Within r²SCAN with HSE06 band edges, a lanthanum dopant on a barium site ($\mathrm{La_{Ba}}$) in rhombohedral double perovskite BiBa$_{2}$SbO$_{6}$ is found to have a (+/−) transition level above the valence band of 2.66 eV.
Within DFT-r2SCAN, orthorhombic GaY (#63) is found to have a volume-normalised absorption cross-section of a small spherical particle in water over 400–700 nm of 19 μm²/μm³ and a volume-normalised absorption cross-section of a small spherical particle in water over 700–1350 nm of 7.0 μm²/μm³.
LaS2 (C2/m) (on the lattice of LaSe2) was studied in DFT-r2SCAN, where its average distance from each atom to its closest neighbor equals 2.676 angstrom and its average first-shell bond length around the S site equals 2.914 angstrom.
trigonal FeGdTeO$_{6}$ (#163) was studied in r²SCAN+U, where its valence-band separation E$_{v1}$ − E$_{v2}$ within the VBM spin channel equals 0.00 eV.